Simulation summary

| Formula | Space group | Case | Functional | Remark | Result |
|---|---|---|---|---|---|
| LiO4SiY | P2_1/c | - | r²SCAN | - | elastic constant (C46) -8.0 GPa |
| Er3CuGeS7 | P63 | - | r²SCAN | - | static dielectric constant 14.9 |
| Fe0.062Pb0.938S | Fm-3m | random-alloy phase | r2SCAN+rVV10 | - | volume 25.9 Å³ per atom |
| C2Mn3Sc | Amm2 | - | r²SCAN | - | field gradient Vzz (Sc) 3.87 ×10²¹ V/m²; field gradient's asymmetry (Sc) 0.70; quadrupole coupling size (Sc) 20.6 MHz; highest NQR line (Sc) 4.18 MHz |
| AgAu2O6Pd3 | P2/m | - | PBEsol | - | longitudinal speed of sound in a polycrystal 4.448 km/s; transverse speed of sound in a polycrystal 1.640 km/s; elastic Debye temperature 232.8 K |
| Ba4In3Mg | R-3m | - | PET-OMat-S (machine-learned potential) | - | volume 39.6 Å³ per atom |
| Au2K2NpSe4 | C2/m | - | r2SCAN+rVV10 | - | hole mass (along b) 0.34 m_e; hole mass (at 2° from [10−1]) 5.8 m_e; hole mass (at 24° from the normal to the ab plane) 12 m_e |
| AgMoNi2 | Pmm2 | - | PBEsol | - | resistivity at 300 K 44.0 μΩ cm |
| Er3CrS6 | Pnnm | - | r²SCAN | 4f levels left out | theoretical least direct gap 0.79 eV |
| P3PdSi2 | Imm2 | - | r²SCAN | - | interband ε2 (3 eV) 21; interband ε2 (5 eV) 9.5 |
| RhF5 (rhodium pentafluoride) | C2/c | - | r2SCAN+rVV10 | - | electron mass (at 2° from c) 25 m_e |
| Co4Ti3Zn | R-3m | - | r²SCAN | - | shear modulus 93 GPa; Young's modulus 235 GPa |